DFT results

LaAu2B2C (#139) by DFT (PBEsol) -> lowest optical phonon at the zone centre (negative if imaginary) 51.99 cm⁻¹
La6ScZn2 (#12) by r2SCAN meta-GGA -> states at the Fermi level 1.09 per eV per atom
Sc3Ta2WC6 (C2/m) by r2SCAN meta-GGA -> calculated band gap 0.00 eV
Mg7Mn (#187) by r2SCAN meta-GGA -> nearest neighbours (Mg–Mg) 3.06 Å, nearest neighbours (Mg–Mn) 3.07 Å
BaTeO4 (Pbcn) by HSE06 hybrid DFT -> calculated band gap 4.27 eV
ZrPtGa (P-62c) by r2SCAN meta-GGA -> unscreened plasma energy of free electrons 1.80 eV, least unscreened plasma energy over polarisations 1.06 eV, lowest plasmon 15.56 eV, sunlight absorbed by an opaque piece 46 %, daylight through a 10 nm film 15 %, width of hyperbolic range 0.00 eV
hexagonal trisodium antimonide, hole carriers by HSE06+SOC -> Seebeck coefficient at 300 K (doping 1e+18 per cm³) 452 μV/K, Seebeck coefficient at 300 K (doping 1e+19 per cm³) 263 μV/K, Seebeck coefficient at 300 K (doping 1e+20 per cm³) 126 μV/K, Seebeck coefficient at 300 K (doping 1e+21 per cm³) 56 μV/K
Li2EuGeSeS3 (#8) by r2SCAN meta-GGA -> field gradient Vzz (Se) 31.8 ×10²¹ V/m², field gradient's asymmetry (Se) 0.16
RbK2SnSb3 (#8) by r2SCAN+rVV10 -> absorption of a small sphere in water (400 to 700 nm) 8.6 μm²/μm³, absorption of a small sphere in water (700 to 1350 nm) 1.5 μm²/μm³
YAu3Zn2 (#194) by r2SCAN meta-GGA -> plasma frequency 5.65 eV, rms Fermi velocity 7.85 ×10⁵ m/s, resistivity times mean free path 12.7 ×10⁻¹⁶ Ω m², lowest plasma frequency 5.59 eV, highest plasma frequency 5.76 eV, resistivity times mean free path along best axis 11.8 ×10⁻¹⁶ Ω m²
orthorhombic neodymium cobalt oxide by r2SCAN+U -> electron mass (along c) 0.96 m_e, electron mass (along b) 1.0 m_e, electron mass (along a) 1.0 m_e
Nb6O (C2/m) by r2SCAN meta-GGA -> permittivity at 633 nm (ε1) -1.6, permittivity at 633 nm (ε2) 27
NbAs(101)/IrSb3(110) interface by r2SCAN+rVV10 -> shortest distance across 2.43 Å
Mn3ZnCN (P-3m1) by r2SCAN meta-GGA -> nearest neighbours (Mn–C) 1.96 Å, nearest neighbours (Mn–N) 2.03 Å, nearest neighbours (Mn–Zn) 2.68 Å
Au4CoSn2S7 (#5) by HSE06 hybrid DFT (remark: not the ground state; doubtful) -> hole mass (harmonic mean over directions) 2.139 m_e
K2NaYF6 (#225), hole carriers by HSE06+SOC (remark: The holes are so heavy that they may hop rather than move in bands, which the calculation assumes) -> Seebeck coefficient at 300 K (doping 1e+18 per cm³) 828 μV/K, Seebeck coefficient at 300 K (doping 1e+19 per cm³) 630 μV/K, Seebeck coefficient at 300 K (doping 1e+20 per cm³) 431 μV/K, Seebeck coefficient at 300 K (doping 1e+21 per cm³) 232 μV/K